Computed values

With GGA-PBEsol, we obtain for FeCo3Pd3 (space group Imm2) (at 4 GPa) a calculated electronic band gap of 0.00 eV.

With r²SCAN+U+rVV10, we obtain for TlAg2MnBr6 (space group R3) an absolute local spin moment on Mn including SOC of 4.55 Bohr magnetons.

Calculations on Ca2MgBi2 (space group Cmc21) with r²SCAN+rVV10 yield an E(VB) − E(VB−1) of 0.13 eV.

With r²SCAN+rVV10, we obtain for zinc tin tungsten oxide glass (Sn/(Zn+Sn+W) = 0.34, W/(Zn+Sn+W) = 0.1) (remark: a learned potential made the glass) an amorphous limit of thermal conductivity (Cahill–Pohl) at 300 K of 0.92 W/m-K, a high-temperature amorphous limit of thermal conductivity (Cahill–Pohl) of 1.0 W/m-K, a vL of 4.87 km s⁻¹ and a S-wave velocity of 2.47 km s⁻¹.

Calculations on K₃VS₄ (space group Pnma, orthorhombic) with r²SCAN+rVV10 yield a C44 of 9.9 GPa, a C55 of 10.8 GPa and a C66 of 11.2 GPa.

Calculations on amorphous Si61Ca20La19 oxide with r²SCAN+rVV10 (remark: a learned potential made the glass; this method failed its lab check; its conductivities tend to be low) yield a κAF(600 K) of 0.824 W/m-K.

Calculations on Ca₃Al₂As₄ (space group C2/c, monoclinic) with HSE06 with spin–orbit coupling yield a thermopower S (undoped, T = 900 K) of 359 uV/K.

Calculations on BaYInO₄ (space group P2₁/c, monoclinic) (temperature: 300 K) with r²SCAN yield a frequency ω at which the normalized cumulative κL reaches 50% of 42 cm-1 and a frequency ω at which the normalized cumulative κL reaches 90% of 135 cm-1.